First-principles data

DFT (r2SCAN) gives Ba2SrCaAu (space group P4/mmm) a unit cell volume (5 atoms) of 249.3 Å³ and a volume per atom of 49.87 Å³.
r2SCAN+rVV10 gives 1T-nickel ditelluride a unit cell volume of 68.02 Å³ and a number of formula units Z of 1.
DFT (r2SCAN) gives Tm2Pd2In (space group P4/mbm, no. 127) a unit cell volume of 210.5 Å³ and a number of formula units Z of 2.
SevenNet-l3i5 (machine-learned potential) gives LaZrAs2 (space group R-3m, no. 166) a unit cell volume (hexagonal axes) of 291.3 Å³, a number of atoms in the cell of 12 and a volume per atom of 24.27 Å³.
PET-OMAD-S (machine-learned potential) predicts that rock-salt indium mononitride (space group Fm-3m, no. 225) has a unit cell volume of 100.6 Å³ and a number of atoms in the cell of 8.
DFT (LDA) gives Sn3S2Te4 (space group P3m1) a unit cell volume of 237.4 Å³, a number of atoms in the cell of 9 and a volume per atom of 26.37 Å³.
SCAN predicts that Ag2MgSiO4 (space group I-4, no. 82) has a unit cell volume (16 atoms) of 205.6 Å³.
r2SCAN+D4 gives AsSeI (space group P21/c, no. 14) a unit cell volume (12 atoms) of 370.4 Å³.
DFT (PBEsol) predicts that PbSnZn2Se4 (space group R3m, no. 160) has a unit cell volume (hexagonal axes) of 540.5 Å³, a number of formula units Z of 3 and a volume per atom of 22.52 Å³.
DFT (r2SCAN) predicts that PmMg9Cd6Bi11 (space group Pm, no. 6) has a unit cell volume of 1693 Å³ and a number of atoms in the cell of 54.
hybrid DFT (HSE06) predicts that InGaN2 (space group Pmc21, no. 26) has a unit cell volume of 212.6 Å³ and a number of formula units Z of 4.
SevenNet-l3i5 (machine-learned potential) gives NiCu (space group P-6m2) a unit cell volume (10 atoms) of 112.6 Å³.